Task: estimate the SCAN result for reidite (ZrSiO4).
Answer: harmonic mean of the directional hole effective masses 1.509 m0

Q: What does a switching path give for NbReO6 (space group I4mm)?
A: The intrinsic ferroelectric switching field E_sw is 5.5 MV/cm.

Task: estimate the r²SCAN, from the Fermi surface result for Ga5Ni6Pa3 (space group Immm).
Answer: mean plasma frequency 2.98 eV

Q: What does r²SCAN give for Ti2Ta2VC5 (space group I4/mmm)?
A: The K_0 is 298 GPa.

Task: estimate the r²SCAN result for Ta2MgO6 (space group P42/mnm).
Answer: E_form -3.13 eV per atom

Q: What does r²SCAN give for In2IrLa (space group Cmcm)?
A: The E_form is -0.70 eV per atom.

Task: estimate the r²SCAN, from the optical spectrum result for Cu2MgY2 (space group P4/mbm).
Answer: intraband plasma frequency 3.97 eV

Q: What does HSE06 give for NaAl11O17 (space group P63/mmc)?
A: The magnetization M is 0.00 μ_B/atom.

Q: What does PBEsol give for tetragonal GeS2 (space group I-42d)?
A: The conduction-band effective mass is 0.85 m0.

Q: What does r²SCAN give for PdTa5Si2 (space group I4/mcm)?
A: The volume per atom is 16.2 Å^3/atom.

Task: estimate the r²SCAN+rVV10 result for Pb2BiBrCl6 (space group Immm).
Answer: lowest optic-mode frequency ω_opt,min -30 1/cm and maximum phonon frequency ω_max 249 1/cm

Task: estimate the PET-OMAD-S+D3(BJ) (machine-learned potential) result for a 2D slab of ZrSSe (space group P3m1) (5-layer-thick film).
Answer: cleavage energy 0.76 J m-2

Task: estimate the r²SCAN, for the best-conducting or the mean polarisation result for HfSiTe (space group P4/nmm).
Answer: energy of the lowest-lying plasmon mode for the most conducting or the mean polarization 18.60 eV

Task: estimate the rVV10 result for antifluorite Na2S (space group Fm-3m) (+2% biaxial strain in the (001) plane, other dimensions held).
Answer: strain energy per atom 3.149 meV atom⁻¹ and direction-averaged in-plane stress σ_ip (positive for tension) 1.367 GPa

Task: estimate the PET-OMat-S (machine-learned potential) result for AlCoIrTi (space group P4mm).
Answer: lowest ω_opt(Γ) (< 0 if imaginary) 139.5 1/cm

Q: What does LDA give for KH2PO3S (space group Cm)?
A: The conduction-band effective mass is 0.44 m0.